DFT results

r²SCAN, harmonic, at constant volume run on Ta3AlC2 (space group P6_3/mmc, #194) finished: harmonic heat capacity C_V at 298 K (r2SCAN) = 116.4 J/(mol K)
r²SCAN+rVV10, harmonic, at constant volume run on Y2SnSe (space group I4_1/amd, #141) finished: harmonic heat capacity C_V at 298 K (r2SCAN) = 96.0 J/(mol K)